Calculated properties

According to r²SCAN+U, CrNi₆O₈ (Fm3̄m) has a unit cell volume of 579.6 Å³ and a number of formula units Z of 4.

At the r²SCAN+rVV10 level, Na2GdBiTe4 (Cccm) shows a unit cell volume of 1012 Å³ and a number of atoms in the cell of 32.